1. LaIn<sub>2</sub>BiTe<sub>4</sub> (P2/m): HISS volume of the conventional unit cell (8 atoms) 287.9 Å³, volume per atom 35.99 Å³